Compound & Symmetry & Functional & Result \\
\hline
C$_{10}$H$_8$FeN$_4$O$_2$ & P$\bar{1}$, #2 & r²SCAN+rVV10 & 2p-projected electron count per N site in the occupied bands 3.2; N 2p-band center vs. VBM (occupied states) -6.05 eV; 1s-projected electron count per H site in the occupied bands 0.7; H 1s-band center vs. VBM (occupied states) -7.04 eV \\
LiCu5Br12 & C2/m & r²SCAN+rVV10 & 3d-projected electron count per Cu site in the occupied bands 9.5; Cu 3d-band center vs. VBM (occupied states) -2.43 eV; 4p-projected electron count per Br site in the occupied bands 5.4; Br 4p-band center vs. VBM (occupied states) -2.42 eV \\
Cu$_4$AgZn$_8$ intermetallic & I4/mmm, #139 & DFT (r2SCAN) & 3d-projected electron count per Cu site in the occupied bands 9.8; Cu 3d-band center vs. E$_F$ (occupied states) -3.49 eV; 4d-projected electron count per Ag site in the occupied bands 9.9; Ag 4d-band center vs. E$_F$ (occupied states) -4.85 eV; 3d-projected electron count per Zn site in the occupied bands 10; Zn 3d-band center vs. E$_F$ (occupied states) -7.71 eV \\
HfTiRh2 & Cmcm & DFT (r2SCAN) & 5d-projected electron count per Hf site in the occupied bands 2.9; Hf 5d-band center vs. E$_F$ (occupied states) -3.05 eV; 3d-projected electron count per Ti site in the occupied bands 2.7; Ti 3d-band center vs. E$_F$ (occupied states) -2.39 eV; 4d-projected electron count per Rh site in the occupied bands 8.3; Rh 4d-band center vs. E$_F$ (occupied states) -3.27 eV \\
SrCo2Zn3 & P6/mmm & DFT (r2SCAN) & 3d-projected electron count per Co site in the occupied bands 7.9; Co 3d-band center vs. E$_F$ (occupied states) -2.39 eV; 3d-projected electron count per Zn site in the occupied bands 10; Zn 3d-band center vs. E$_F$ (occupied states) -7.46 eV \\
Sc$_4$CoGa intermetallic & C2/c, #15 & DFT (r2SCAN) & 4p-projected electron count per Ga site in the occupied bands 2.9; Ga 4p-band center vs. E$_F$ (occupied states) -1.76 eV \\
Y3MgAu4 & R-3m & DFT (r2SCAN) & 4d-projected electron count per Y site in the occupied bands 2.3; Y 4d-band center vs. E$_F$ (occupied states) -2.70 eV; 5d-projected electron count per Au site in the occupied bands 9.6; Au 5d-band center vs. E$_F$ (occupied states) -4.99 eV \\
ZrTaNb$_3$ intermetallic & Cmcm, #63 & DFT (r2SCAN) & 4d-projected electron count per Zr site in the occupied bands 3.1; Zr 4d-band center vs. E$_F$ (occupied states) -1.52 eV; 5d-projected electron count per Ta site in the occupied bands 3.9; Ta 5d-band center vs. E$_F$ (occupied states) -1.70 eV; 4d-projected electron count per Nb site in the occupied bands 4.3; Nb 4d-band center vs. E$_F$ (occupied states) -1.57 eV \\
manganese cobalt gallium germanide (Mn$_2$Co$_2$GaGe) & Pmc2$_1$, #26 & DFT (r2SCAN) & 4p-projected electron count per Ga site in the occupied bands 2.7; Ga 4p-band center vs. E$_F$ (occupied states) -3.68 eV; 4s-projected electron count per Ge site in the occupied bands 1.5; Ge 4s-band center vs. E$_F$ (occupied states) -9.80 eV; 4p-projected electron count per Ge site in the occupied bands 3.2; Ge 4p-band center vs. E$_F$ (occupied states) -4.30 eV \\
MnAu$_4$Zn$_5$ intermetallic & P4/mmm, #123 & DFT (r2SCAN) & 3d-projected electron count per Mn site in the occupied bands 5.7; Mn 3d-band center vs. E$_F$ (occupied states) -3.44 eV; 5d-projected electron count per Au site in the occupied bands 9.8; Au 5d-band center vs. E$_F$ (occupied states) -5.19 eV; 3d-projected electron count per Zn site in the occupied bands 10; Zn 3d-band center vs. E$_F$ (occupied states) -7.90 eV \\
BaSr14Mg & Amm2 & DFT (r2SCAN) & 5p-projected electron count per Ba site in the occupied bands 6.0; Ba 5p-band center vs. E$_F$ (occupied states) -14.62 eV \\
EuLu2Se4 & Pnma & r²SCAN+rVV10 & 5d-projected electron count per Eu site in the occupied bands 1.3; 4f-projected electron count per Eu site in the occupied bands 6.9; Eu 4f-band center vs. VBM (occupied states) -0.07 eV; 5d-projected electron count per Lu site in the occupied bands 1.9; 4f-projected electron count per Lu site in the occupied bands 14; Lu 4f-band center vs. VBM (occupied states) -5.80 eV \\
Ti$_2$Ni$_2$GaBi intermetallic & I$\bar{4}$2d, #122 & DFT (r2SCAN) & 3d-projected electron count per Ti site in the occupied bands 2.9; Ti 3d-band center vs. VBM (occupied states) -1.60 eV; 3d-projected electron count per Ni site in the occupied bands 8.8; Ni 3d-band center vs. VBM (occupied states) -2.24 eV; 4s-projected electron count per Ga site in the occupied bands 1.3; Ga 4s-band center vs. VBM (occupied states) -6.48 eV \\
calcium vanadium oxide (Ca$_5$V$_3$O$_{13}$) & P6$_3$/m, #176 & DFT (r2SCAN) & 3d-projected electron count per V site in the occupied bands 3.0; V 3d-band center vs. VBM (occupied states) -2.77 eV; 2p-projected electron count per O site in the occupied bands 5.0; O 2p-band center vs. VBM (occupied states) -1.61 eV \\
Cs$_2$Pb(NO$_3$)$_2$Cl$_2$ & I4$_1$/amd, #141 & DFT (r2SCAN) & 5p-projected electron count per Cs site in the occupied bands 6.0; Cs 5p-band center vs. VBM (occupied states) -6.95 eV; 6s-projected electron count per Pb site in the occupied bands 2.0; Pb 6s-band center vs. VBM (occupied states) -6.02 eV; 6p-projected electron count per Pb site in the occupied bands 0.9; Pb 6p-band center vs. VBM (occupied states) -3.30 eV \\
KLa(SO$_4$)$_2$·H$_2$O & P3$_2$21, #154 & DFT (r2SCAN) & 1s-projected electron count per H site in the occupied bands 0.3; H 1s-band center vs. VBM (occupied states) -6.73 eV; 3p-projected electron count per S site in the occupied bands 1.2; S 3p-band center vs. VBM (occupied states) -5.81 eV; 2p-projected electron count per O site in the occupied bands 4.9; O 2p-band center vs. VBM (occupied states) -2.62 eV \\
Nb$_3$PoAt$_7$ & P3m1, #156 & r²SCAN+rVV10 & 4d-projected electron count per Nb site in the occupied bands 4.2; Nb 4d-band center vs. VBM (occupied states) -1.91 eV; 6p-projected electron count per Po site in the occupied bands 4.1; Po 6p-band center vs. VBM (occupied states) -2.43 eV; 6p-projected electron count per At site in the occupied bands 5.1; At 6p-band center vs. VBM (occupied states) -2.84 eV \\
CsRb2GaBi2 & Ibam & r²SCAN+rVV10 & 4p-projected electron count per Ga site in the occupied bands 2.0; 6s-projected electron count per Bi site in the occupied bands 1.7; Bi 6s-band center vs. VBM (occupied states) -9.99 eV; 6p-projected electron count per Bi site in the occupied bands 4.1; Bi 6p-band center vs. VBM (occupied states) -1.13 eV \\
SrPd2Sb2 & P21/m & DFT (r2SCAN) & 4d-projected electron count per Pd site in the occupied bands 9.4; Pd 4d-band center vs. E$_F$ (occupied states) -3.29 eV; 5s-projected electron count per Sb site in the occupied bands 1.7; Sb 5s-band center vs. E$_F$ (occupied states) -9.60 eV; 5p-projected electron count per Sb site in the occupied bands 3.7; Sb 5p-band center vs. E$_F$ (occupied states) -3.26 eV \\
yttrium rhodium nitride (Y$_3$RhN) & Cmcm, #63 & DFT (r2SCAN) & 4d-projected electron count per Y site in the occupied bands 1.8; Y 4d-band center vs. E$_F$ (occupied states) -2.22 eV; 4d-projected electron count per Rh site in the occupied bands 8.4; Rh 4d-band center vs. E$_F$ (occupied states) -2.39 eV; 2p-projected electron count per N site in the occupied bands 4.2; N 2p-band center vs. E$_F$ (occupied states) -3.40 eV \\
lanthanum gallium germanide (La$_4$Ga$_3$Ge) & Pmm2, #25 & DFT (r2SCAN) & 5d-projected electron count per La site in the occupied bands 2.1; La 5d-band center vs. E$_F$ (occupied states) -1.47 eV; 4f-projected electron count per La site in the occupied bands 0.1; La 4f-band center vs. E$_F$ (occupied states) -1.08 eV; 4s-projected electron count per Ga site in the occupied bands 1.1; Ga 4s-band center vs. E$_F$ (occupied states) -5.80 eV \\
Pb$_3$Ga$_3$SbSi$_2$O$_{14}$ & P321, #150 & DFT (r2SCAN) & 4p-projected electron count per Ga site in the occupied bands 0.8; Ga 4p-band center vs. VBM (occupied states) -4.18 eV; 5s-projected electron count per Sb site in the occupied bands 0.7; Sb 5s-band center vs. VBM (occupied states) -8.23 eV; 5p-projected electron count per Sb site in the occupied bands 1.0; Sb 5p-band center vs. VBM (occupied states) -4.78 eV \\
MgZrNiZn intermetallic & F$\bar{4}$3m, #216 & DFT (r2SCAN) & 4d-projected electron count per Zr site in the occupied bands 3.8; Zr 4d-band center vs. E$_F$ (occupied states) -1.89 eV; 3d-projected electron count per Ni site in the occupied bands 8.9; Ni 3d-band center vs. E$_F$ (occupied states) -1.69 eV; 3d-projected electron count per Zn site in the occupied bands 9.9; Zn 3d-band center vs. E$_F$ (occupied states) -7.42 eV \\
tetragonal ZrFePt₂ & P4/mmm, tetragonal & DFT (r2SCAN) & 4d-projected electron count per Zr site in the occupied bands 3.1; Zr 4d-band center vs. E$_F$ (occupied states) -3.59 eV; 3d-projected electron count per Fe site in the occupied bands 6.7; Fe 3d-band center vs. E$_F$ (occupied states) -2.80 eV; 5d-projected electron count per Pt site in the occupied bands 8.9; Pt 5d-band center vs. E$_F$ (occupied states) -4.27 eV \\